First-principles data

Q: What does r²SCAN give for GaMg2 [P-62m]?
A: The elastic modulus c11 is 97.0 GPa, the elastic modulus c12 is 31.0 GPa, the elastic modulus c13 is 40.2 GPa, the elastic modulus c33 is 56.0 GPa and the elastic modulus c44 is 28.1 GPa.

Task: estimate the r²SCAN result for Ge4Sr3Zn4 [Immm].
Answer: elastic modulus c44 37.5 GPa, elastic modulus c55 52.6 GPa and elastic modulus c66 34.5 GPa

Task: estimate the r²SCAN result for Ta3ZnN [Cmcm].
Answer: elastic modulus c44 118 GPa, elastic modulus c55 122 GPa and elastic modulus c66 176 GPa

Q: What does r²SCAN give for Ba2O6RuSc [Fm-3m]?
A: The elastic modulus c11 is 298 GPa, the elastic modulus c12 is 92.5 GPa and the elastic modulus c44 is 97.0 GPa.

Task: estimate the r²SCAN result for AuEr [Cmcm].
Answer: elastic modulus c11 117 GPa, elastic modulus c12 69.4 GPa, elastic modulus c13 75.1 GPa, elastic modulus c22 154 GPa, elastic modulus c23 88.9 GPa and elastic modulus c33 139 GPa

Q: What does r²SCAN give for SrTiSiO5 [C2/c]?
A: The elastic modulus c46 is 20.7 GPa.

Task: estimate the r2SCAN+rVV10 result for C6H6IN [P32].
Answer: elastic modulus c15 1.4 GPa

Q: What does r²SCAN give for RuCuZn [P4/nmm]?
A: The elastic modulus c11 is 320 GPa, the elastic modulus c12 is 93.2 GPa, the elastic modulus c13 is 160 GPa, the elastic modulus c33 is 166 GPa, the elastic modulus c44 is 117 GPa and the elastic modulus c66 is 98.1 GPa.

Task: estimate the r²SCAN result for Mg8Pd2Au [C2/m].
Answer: elastic modulus c44 37.6 GPa, elastic modulus c55 15.5 GPa, elastic modulus c66 28.9 GPa, elastic modulus c15 -7.0 GPa, elastic modulus c25 -1.7 GPa and elastic modulus c35 2.8 GPa

Task: estimate the r²SCAN result for CaIn2Pd5 [Immm] (remark: elastically unstable).
Answer: elastic modulus c11 125 GPa, elastic modulus c12 72.8 GPa, elastic modulus c13 84.9 GPa, elastic modulus c22 144 GPa, elastic modulus c23 92.6 GPa and elastic modulus c33 191 GPa

Q: What does r²SCAN give for Ba2Cu3F14Mg [P-1]?
A: The elastic modulus c11 is 125 GPa, the elastic modulus c12 is 56.1 GPa, the elastic modulus c13 is 51.0 GPa, the elastic modulus c22 is 94.4 GPa, the elastic modulus c23 is 37.7 GPa and the elastic modulus c33 is 134 GPa.

Q: What does r2SCAN+U give for CsTi3Si2O(PO4)6 [C2/c]?
A: The elastic modulus c11 is 107 GPa, the elastic modulus c12 is 4.2 GPa, the elastic modulus c13 is 37.4 GPa, the elastic modulus c22 is 105 GPa, the elastic modulus c23 is 35.3 GPa and the elastic modulus c33 is 130 GPa.

Q: What does r²SCAN give for Ga2Ti5V [P-4m2]?
A: The elastic modulus c11 is 214 GPa, the elastic modulus c12 is 73.9 GPa, the elastic modulus c13 is 69.7 GPa, the elastic modulus c33 is 225 GPa, the elastic modulus c44 is 58.0 GPa and the elastic modulus c66 is 65.6 GPa.

Task: estimate the r²SCAN result for CuGa2SeS3 [P1].
Answer: elastic modulus c24 2.7 GPa, elastic modulus c25 0.9 GPa, elastic modulus c26 2.6 GPa, elastic modulus c34 -1.9 GPa, elastic modulus c35 -1.5 GPa and elastic modulus c36 0.1 GPa

Task: estimate the r2SCAN+rVV10 result for C10H10N2O8S2Zn [P-1].
Answer: elastic modulus c45 0.0 GPa, elastic modulus c46 1.5 GPa and elastic modulus c56 0.8 GPa

Q: What does r²SCAN give for N2OTiZn2 [Cmc21]?
A: The elastic modulus c44 is 45.4 GPa, the elastic modulus c55 is 46.1 GPa and the elastic modulus c66 is 48.0 GPa.

Task: estimate the r²SCAN result for CaIrO3 [P6322].
Answer: elastic modulus c11 141 GPa, elastic modulus c12 90.3 GPa, elastic modulus c13 80.1 GPa, elastic modulus c33 292 GPa and elastic modulus c44 57.8 GPa

Q: What does r2SCAN+rVV10 give for MgGaAlTe3Se [P1]?
A: The elastic modulus c45 is -0.4 GPa, the elastic modulus c46 is -0.1 GPa and the elastic modulus c56 is 0.9 GPa.

Q: What does r²SCAN give for In4Mg2Sc [Cmmm]?
A: The elastic modulus c44 is 26.7 GPa, the elastic modulus c55 is 31.3 GPa and the elastic modulus c66 is 34.5 GPa.

Q: What does r2SCAN+rVV10 give for AuGaSe2 [Cc]?
A: The elastic modulus c46 is 6.0 GPa.

Q: What does r²SCAN give for Ti6PtBi [Pm-3]?
A: The elastic modulus c11 is 247 GPa, the elastic modulus c12 is 79.6 GPa and the elastic modulus c44 is 63.9 GPa.

Task: estimate the r²SCAN result for AgCuZn6 [Pmm2].
Answer: elastic modulus c44 45.0 GPa, elastic modulus c55 57.6 GPa and elastic modulus c66 58.6 GPa

Task: estimate the r²SCAN result for Y3AgAl3Si2 [P-62m].
Answer: elastic modulus c11 138 GPa, elastic modulus c12 65.9 GPa, elastic modulus c13 59.3 GPa, elastic modulus c33 171 GPa and elastic modulus c44 80.6 GPa

Q: What does r2SCAN+rVV10 give for ScTe [P-6m2]?
A: The elastic modulus c11 is 110 GPa, the elastic modulus c12 is 38.3 GPa, the elastic modulus c13 is 40.4 GPa, the elastic modulus c33 is 167 GPa and the elastic modulus c44 is 55.7 GPa.

Task: estimate the r²SCAN result for Ag2P3 [C2/m].
Answer: elastic modulus c11 158 GPa, elastic modulus c12 40.8 GPa, elastic modulus c13 50.1 GPa, elastic modulus c22 147 GPa, elastic modulus c23 66.7 GPa and elastic modulus c33 85.6 GPa

Q: What does r²SCAN give for As2CuTe [C2/m]?
A: The elastic modulus c11 is 165 GPa, the elastic modulus c12 is 39.0 GPa, the elastic modulus c13 is 38.0 GPa, the elastic modulus c22 is 122 GPa, the elastic modulus c23 is 51.6 GPa and the elastic modulus c33 is 79.9 GPa.

Q: What does r2SCAN+rVV10 and r2SCAN give for ZrSnSe4 [Imm2]?
A: The elastic modulus c11 is 98.0 GPa, the elastic modulus c12 is 18.0 GPa, the elastic modulus c13 is 13.3 GPa, the elastic modulus c22 is 85.1 GPa, the elastic modulus c23 is 11.0 GPa and the elastic modulus c33 is 31.2 GPa.

Task: estimate the r²SCAN result for AlGa2Ti6 [P-62m].
Answer: elastic modulus c11 201 GPa, elastic modulus c12 68.3 GPa, elastic modulus c13 95.6 GPa, elastic modulus c33 124 GPa and elastic modulus c44 79.3 GPa

Q: What does r²SCAN give for AuBaSi3 [I4mm]?
A: The elastic modulus c11 is 146 GPa, the elastic modulus c12 is 56.9 GPa, the elastic modulus c13 is 46.4 GPa, the elastic modulus c33 is 135 GPa, the elastic modulus c44 is 65.8 GPa and the elastic modulus c66 is 50.2 GPa.

Q: What does r2SCAN+U give for CoP2O7 [P-1]?
A: The elastic modulus c11 is 84.8 GPa, the elastic modulus c12 is -0.1 GPa, the elastic modulus c13 is 19.5 GPa, the elastic modulus c22 is 63.7 GPa, the elastic modulus c23 is 9.1 GPa and the elastic modulus c33 is 82.4 GPa.

Q: What does r²SCAN give for CaF5In [C2/c]?
A: The elastic modulus c46 is -7.1 GPa.

Task: estimate the r2SCAN+rVV10 result for BeCdTe2 [Pna21].
Answer: elastic modulus c44 20.7 GPa, elastic modulus c55 19.2 GPa and elastic modulus c66 24.3 GPa